First-principles data

When Bi2CuF8 in C2/m is calculated with r2SCAN+rVV10 (remark: doubtful), the effective mass of electrons is 3.09 m_e. We ran r2SCAN+rVV10 on At6Rb2Zr in Fm-3m and found that its effective mass of electrons is 1.20 m_e.